crystal, space group, theory, result
CuPt-ordered Ga₀.₅In₀.₅As, -, PBEsol, "cell volume V (hexagonal axes, 12 atoms) 305.5 Å³; volume per atom 25.46 Å³"
Pt7Al, Fm-3m, r2SCAN+SOC, cell volume V 481.8 Å³; number of formula units Z 4
Sc₃N₂, #12, HSE06, cell volume V 140.4 Å³; number of formula units Z 2; volume per atom 14.04 Å³
InHfPSe₆, #182, r2SCAN+rVV10, cell volume V (Z = 2) 479.2 Å³
Tl₂WO₆, #60, r2SCAN, cell volume V (36 atoms) 472.0 Å³
InBiO₄, #13, MACE-MPA-0 (machine-learned potential), cell volume V 164.9 Å³; number of formula units Z 2; volume per atom 13.74 Å³
LuBi₂O₄I, #123, PBE, cell volume V 151.8 Å³; number of atoms in the cell 8
NiMnFeSe₃, #11, r2SCAN+rVV10, cell volume V 236.6 Å³; number of atoms in the cell 12
lonsdaleite elemental silicon, -, spline MEAM (force field), cell volume V (4 atoms) 80.27 Å³
Hg₂ZnSe₃, #9, r2SCAN+rVV10, cell volume V (Z = 4) 637.2 Å³; volume per atom 26.55 Å³
Hf₂N₂Te, #194, rev-vdW-DF2, cell volume V 162.2 Å³; number of atoms in the cell 10
SrYF₅, #2, PET-MAD-S 1.6 (machine-learned potential), cell volume V 117.6 Å³; number of formula units Z 1
RbBS₂, #167, r2SCAN+rVV10, "cell volume V (hexagonal axes, Z = 18) 1907 Å³"
Sr₂InTaO₆, #12, SevenNet-0+D3(BJ) (machine-learned potential), cell volume V 272.2 Å³; number of atoms in the cell 20
SrTa₂O₆ (strontium metatantalate), #60, HSE06, cell volume V (36 atoms) 486.4 Å³
Zr₃NbC₂N₂, #187, PET-OMat-S (machine-learned potential), cell volume V 97.32 Å³; number of formula units Z 1; volume per atom 12.17 Å³